First-principles data

RhPtTe2 [R3m] by r2SCAN+rVV10 -> energy above hull 118 meV/atom, cohesive energy 4.51 eV/atom, states at Fermi level 0.54 per eV per atom, unenhanced Sommerfeld coefficient 5.08 mJ/(mol K²), density 10.21 g/cm³, formation energy with spin-orbit coupling -0.251 eV/atom
Hf2RuRh [Pmma] by r2SCAN meta-GGA -> energy above hull 45 meV/atom, cohesive energy 6.97 eV/atom, states at Fermi level 0.70 per eV per atom, unenhanced Sommerfeld coefficient 6.56 mJ/(mol K²), density 13.69 g/cm³, formation energy with spin-orbit coupling -0.869 eV/atom
Hf4AlSn [I422] by r2SCAN meta-GGA -> energy above hull 29 meV/atom, cohesive energy 5.74 eV/atom, states at Fermi level 0.55 per eV per atom, unenhanced Sommerfeld coefficient 7.80 mJ/(mol K²), density 11.26 g/cm³, formation energy with spin-orbit coupling -0.357 eV/atom
Ga2Rh2CoMnTi2 [P-4m2] by r2SCAN meta-GGA -> energy above hull 18 meV/atom, cohesive energy 4.90 eV/atom, states at Fermi level 0.35 per eV per atom, unenhanced Sommerfeld coefficient 6.64 mJ/(mol K²), density 8.35 g/cm³
CoTi4P [I422] by PBEsol+DMFT -> electronic heat capacity coefficient γ 25.356 mJ/(mol K²)
V2Pd3 [Cmcm] by r2SCAN meta-GGA -> energy above hull 33 meV/atom, cohesive energy 4.59 eV/atom, states at Fermi level 0.84 per eV per atom, unenhanced Sommerfeld coefficient 9.85 mJ/(mol K²), density 9.66 g/cm³
TiIr2B4 [Immm] by PBEsol+DMFT -> electronic heat capacity coefficient γ 4.564 mJ/(mol K²)
amorphous 74.3HfO2-14.7TiO2-4.7Al2O3-6.3ZrO2 (mol%) by r2SCAN+rVV10 (remark: a learned potential made the glass) -> vibrational entropy at 300 K 2.29 k_B per atom, zero-point energy 70.8 meV/atom
ZnIr4La [P-6m2] by r2SCAN meta-GGA -> energy above hull 0.0 meV/atom, cohesive energy 6.15 eV/atom, states at Fermi level 0.72 per eV per atom, unenhanced Sommerfeld coefficient 10.20 mJ/(mol K²), density 15.33 g/cm³, formation energy with spin-orbit coupling -0.507 eV/atom
FeP2O7 [P2_1/c] by r2SCAN+U -> energy above hull 105 meV/atom, states at Fermi level 0.31 per eV per atom, unenhanced Sommerfeld coefficient 7.2 mJ/(mol K²), density 2.75 g/cm³
Al3Co2 [R-3m], (10-11) face, film 4.7 angstroms in thickness by PBEsol+DMFT -> electronic heat capacity coefficient γ 72.65 mJ/(mol K²)
La5AsTe5 [C2/m] by r2SCAN+rVV10 -> energy above hull 39 meV/atom, cohesive energy 5.19 eV/atom, states at Fermi level 0.39 per eV per atom, unenhanced Sommerfeld coefficient 10.1 mJ/(mol K²), density 5.97 g/cm³, formation energy with spin-orbit coupling -1.842 eV/atom
LaFeCN [P4/nmm], (100) surface, 7.2 Å film by PBEsol+DMFT -> electronic heat capacity coefficient γ 6.268 mJ/(mol K²)
B2 RuV, under 16 GPa by PBEsol+DMFT -> electronic heat capacity coefficient γ 8.896 mJ/(mol K²)
amorphous Fe67P18B15 by r2SCAN meta-GGA (remark: a learned potential made the glass) -> vibrational entropy at 300 K 2.95 k_B per atom, zero-point energy 49.7 meV/atom
PdAcSi3 [I4mm] by r2SCAN meta-GGA -> energy above hull 0.0 meV/atom, cohesive energy 5.00 eV/atom, states at Fermi level 0.23 per eV per atom, unenhanced Sommerfeld coefficient 2.75 mJ/(mol K²), density 7.18 g/cm³, formation energy with spin-orbit coupling -0.675 eV/atom
La12YMg3 [P4/mmm] by r2SCAN meta-GGA -> energy above hull 33 meV/atom, cohesive energy 3.55 eV/atom, states at Fermi level 1.01 per eV per atom, unenhanced Sommerfeld coefficient 37.9 mJ/(mol K²), density 5.42 g/cm³
AgPt4Y2Ge3 [P-4m2] by r2SCAN meta-GGA -> energy above hull 88 meV/atom, cohesive energy 5.37 eV/atom, states at Fermi level 0.71 per eV per atom, unenhanced Sommerfeld coefficient 16.6 mJ/(mol K²), density 11.46 g/cm³, formation energy with spin-orbit coupling -0.809 eV/atom
VGeSb [P4/nmm] by r2SCAN meta-GGA -> energy above hull 60 meV/atom, cohesive energy 3.86 eV/atom, states at Fermi level 0.26 per eV per atom, unenhanced Sommerfeld coefficient 1.83 mJ/(mol K²), density 7.86 g/cm³, formation energy with spin-orbit coupling -0.163 eV/atom
Zn4Ni9Sr [I4/mcm] by r2SCAN meta-GGA -> energy above hull 0.0 meV/atom, cohesive energy 3.71 eV/atom, states at Fermi level 0.74 per eV per atom, unenhanced Sommerfeld coefficient 24.5 mJ/(mol K²), density 7.92 g/cm³
Mg2Ta2Ti [I4/mmm] by PBEsol+DMFT -> electronic heat capacity coefficient γ 12.975 mJ/(mol K²)
Ga2V3N [P4_132] by r2SCAN meta-GGA -> energy above hull 5 meV/atom, cohesive energy 4.77 eV/atom, states at Fermi level 0.45 per eV per atom, unenhanced Sommerfeld coefficient 6.42 mJ/(mol K²), density 7.22 g/cm³; vs experiment: density = 7.01 g/cm³ (cubic, calculated from X-ray cell)
CuNi2Se6 [C2/m], -2% [010] uniaxial strain by PBEsol+DMFT -> electronic heat capacity coefficient γ 10.719 mJ/(mol K²)
V2Mo [Fd-3m] by PET-OMAD-S (machine-learned potential) -> lowest optical phonon at the zone centre (negative if imaginary) 169.5 cm⁻¹, mean linear thermal expansion coefficient at 300 K 7.318 10⁻⁶/K, mean Grüneisen parameter at 300 K 1.705, heat capacity at constant pressure at 300 K 68.94 J/(mol K), entropy at 298.15 K 82.68 J/(mol K)
TiLuLaO5 [Pnma] by r2SCAN, quasi-harmonic to first order, at constant pressure, with the electrons' part, if any -> heat capacity at constant pressure at 300 K by r2SCAN 159.2 J/(mol K)
Ca3Sr8 [C2/m] by r2SCAN meta-GGA -> energy above hull 24 meV/atom, cohesive energy 1.86 eV/atom, states at Fermi level 0.90 per eV per atom, unenhanced Sommerfeld coefficient 23.2 mJ/(mol K²), density 2.35 g/cm³
Cs2AgTaS4 [Fddd] by r2SCAN+rVV10 -> vibrational entropy (50 K) 74.4 J/(mol K), vibrational entropy (100 K) 152.0 J/(mol K), vibrational entropy (200 K) 259.2 J/(mol K), vibrational entropy (298 K) 330.4 J/(mol K), vibrational entropy (600 K) 464.8 J/(mol K), vibrational entropy (1000 K) 564.8 J/(mol K)
K3Cu8Se6 [C2/m] by r2SCAN meta-GGA -> energy above hull 14 meV/atom, cohesive energy 3.43 eV/atom, states at Fermi level 0.33 per eV per atom, unenhanced Sommerfeld coefficient 13.1 mJ/(mol K²), density 5.30 g/cm³
amorphous 70.1SiO2-14.9Al2O3-11.7La2O3-3.2B2O3 (mol%) by r2SCAN+rVV10 (remark: a learned potential made the glass) -> vibrational entropy at 300 K 1.95 k_B per atom, zero-point energy 94.2 meV/atom
PdRa4 [P2/m] by r2SCAN+rVV10 -> energy above hull 0.0 meV/atom, cohesive energy 2.46 eV/atom, states at Fermi level 0.57 per eV per atom, unenhanced Sommerfeld coefficient 6.70 mJ/(mol K²), density 5.80 g/cm³, formation energy with spin-orbit coupling -0.236 eV/atom
V9Mn3Si4 [Pm-3m] by PBEsol+DMFT -> electronic heat capacity coefficient γ 63.26 mJ/(mol K²)
Pt2NbLi [P4/mmm] by PBEsol+DMFT -> electronic heat capacity coefficient γ 6.244 mJ/(mol K²)